Computed values

Within HSE06+BSE, SbAlF$_{6}$ (R$\bar{3}$) is found to have a binding energy of the lowest direct exciton of 1.205 eV, an energy of the lowest bright exciton of 4.845 eV and a refractive index at 589 nm with excitons of 1.694. Within HSE06+BSE, ordered Sc$_{0.4}$Ga$_{0.6}$N (Imm2) (lattice fixed to that of Sc$_{2}$Al$_{3}$N$_{5}$) is found to have a binding energy of the lowest direct exciton of 0.268 eV and a refractive index at 589 nm with excitons of 2.480. Within HSE06+BSE, thortveitite-type Sc$_{2}$Si$_{2}$O$_{7}$ is found to have a binding energy of the lowest direct exciton of 1.132 eV and a refractive index at 589 nm with excitons of 1.910. In experiments on Sc2Si2O7 (C2/m), the refractive index is 1.754 (at 589 nm, least principal value). CH$_{5}$NO$_{2}$ (Pc) (pressure: 1 GPa) was studied in HSE06+BSE, where its binding energy of the lowest direct exciton equals 3.568 eV and its refractive index at 589 nm with excitons equals 1.616. Within HSE06+BSE, COS (R3m) (+2% equibiaxial strain in (10$\bar{1}$0)) is found to have a binding energy of the lowest direct exciton of 4.297 eV and an energy of the lowest bright exciton of 4.851 eV. Within HSE06+BSE, InSrNaF$_{6}$ (P312) (pressure: 7.5 GPa) is found to have a binding energy of the lowest direct exciton of 1.977 eV, an energy of the lowest bright exciton of 6.110 eV and a refractive index at 589 nm with excitons of 1.530. C2BiO3 (C2/m) (-0.8% biaxial strain in the (100) plane) was studied in G0W0+BSE, where its binding energy of the lowest direct exciton equals 1.565 eV and its refractive index at 589 nm with excitons equals 2.178. C$_{2}$H$_{6}$Zn (P2$_{1}$/c) (pressure: 3 GPa) was studied in HSE06+BSE, where its binding energy of the lowest direct exciton equals 0.976 eV, its energy of the lowest bright exciton equals 4.975 eV and its refractive index at 589 nm with excitons equals 2.007.